Simulation summary

Compound	Case	Method	Remark	Result	measured
Hf2Ni on AlN(10-10)	-	r²SCAN with HSE06 band edges	this method failed its lab check	n-type barrier height 2.62 eV; p-type barrier height 2.99 eV	-
Pt(111) on CaTiO3(001) (orthorhombic perovskite structure)	-	r²SCAN+rVV10 with HSE06 band edges	-	n-type barrier height 0.84 eV	-
1L h-BN on a Mg (10-10) electrode	-	r²SCAN+rVV10 with HSE06 band edges	-	n-type barrier height 2.178 eV; p-type barrier height 3.443 eV	-
Fm-3m TaC(100) on P63/mmc BN(0001)	-	r²SCAN+rVV10 with HSE06 band edges	this method failed a lab check: a barrier's change between two metals on one substrate	n-type barrier height 1.79 eV; p-type barrier height 3.73 eV	-
fcc Pt (111) contact to rhombohedral AlF3 (0001)	-	r²SCAN+rVV10 with HSE06 band edges	this method failed a lab check: a barrier's change between two metals on one substrate	n-type barrier height 4.41 eV; p-type barrier height 6.34 eV	-
tetragonal ZrH2 (101) contact to cubic CsF (100)	-	r²SCAN+rVV10 with HSE06 band edges	this method failed a lab check: a barrier's change between two metals on one substrate	n-type barrier height 0.81 eV; p-type barrier height 6.54 eV	-
P63/mmc Ti(0001) on P-3c1 Mg4Nb2O9(0001)	-	r²SCAN+rVV10 with HSE06 band edges	this method failed a lab check: a barrier's change between two metals on one substrate	n-type barrier height 0.402 eV; p-type barrier height 4.84 eV	-
cubic YZn (111) contact to orthorhombic SrCaSi (100)	-	r²SCAN+rVV10 with HSE06 band edges	this method failed a lab check: a barrier's change between two metals on one substrate	n-type barrier height 0.03 eV; p-type barrier height 0.81 eV	-
Pm-3m TiRu(110) on P-43m Cu3NbS4(110)	-	r²SCAN+rVV10 with HSE06 band edges	this method failed a lab check: a barrier's change between two metals on one substrate	n-type barrier height 0.709 eV; p-type barrier height 1.87 eV	-
Cr (110)/rutile-type GeO2 (110)	-	r²SCAN+rVV10 with HSE06 band edges	-	n-type barrier height 0.53 eV	-
amorphous Al2Mg2O5 on GaN	-	r²SCAN with hybrid band edges	a learned potential made the glass; this method failed a lab check: barrier for electrons	conduction band offset (CBO, the insulator relative to the semiconductor) 1.88 eV	-
fcc Au (111) contact to tetragonal ZnGa2S4 (100)	-	r²SCAN+rVV10 with HSE06 band edges	this method failed a lab check: a barrier's change between two metals on one substrate	n-type barrier height 1.88 eV; p-type barrier height 1.70 eV	-
P6/mmm TaB2(0001) on R-3 La4Ti3O12(0001)	-	r²SCAN+rVV10 with HSE06 band edges	this method failed a lab check: a barrier's change between two metals on one substrate	n-type barrier height 0.401 eV; p-type barrier height 4.09 eV	-
Si (110) covered by Mo3Os	-	r²SCAN with HSE06 band edges	this method failed its lab check	n-type barrier height 0.70 eV; p-type barrier height 0.42 eV	-
In (101)/ZnF2 (100)	-	r²SCAN+rVV10 with HSE06 band edges	-	n-type barrier height 0.46 eV	-
GaN (0001) covered by RuB2	-	r²SCAN with HSE06 band edges	this method failed its lab check	n-type barrier height 1.41 eV; p-type barrier height 1.74 eV	-
GaN (10-10) covered by TiPdGe	-	r²SCAN with HSE06 band edges	this method failed its lab check	n-type barrier height 0.83 eV; p-type barrier height 2.32 eV	-
ZrNi2Ga on O-terminated diamond(111)	-	r²SCAN with HSE06 band edges	this method failed its lab check	n-type barrier height 4.44 eV; p-type barrier height 0.86 eV	-
Cu(111) on SiO2(0001) (quartz structure)	-	r²SCAN+rVV10 with HSE06 band edges	-	n-type barrier height 2.49 eV	Cu on SiO2 (amorphous): Schottky barrier for electrons = 3.97 eV (film, SiO2 electron affinity taken as 0.9 eV, C-V)
Fm-3m Al(110) on P63/mmc Mg3BN3(10-10)	-	r²SCAN+rVV10 with HSE06 band edges	this method failed a lab check: a barrier's change between two metals on one substrate	n-type barrier height 0.801 eV; p-type barrier height 1.78 eV	-
Re(0001) on ZrSiO4(100) (zircon structure)	-	r²SCAN+rVV10 with HSE06 band edges	-	n-type barrier height 2.15 eV	-
Ga substituting for Si at the ZrSi(001)/Si(111) interface	1.95×10¹⁴ atoms/cm²	HSE06 hybrid DFT	an idealized interface; the same calculation in r2SCAN failed its lab check	ΦBn 0.76 eV; Schottky barrier height for holes 0.39 eV	-
ErGa2 on Si(110)	-	r²SCAN with HSE06 band edges	this method failed its lab check; 4f levels left out	n-type barrier height 0.42 eV; p-type barrier height 0.70 eV	-
Nb on AlP(001)	-	r²SCAN with HSE06 band edges	this method failed a lab check: a barrier's change between two contacts on one III–V crystal; this method failed a lab check: a barrier's change between two nitrides or other such compounds on Si or Ge	n-type barrier height 0.43 eV; p-type barrier height 1.83 eV	-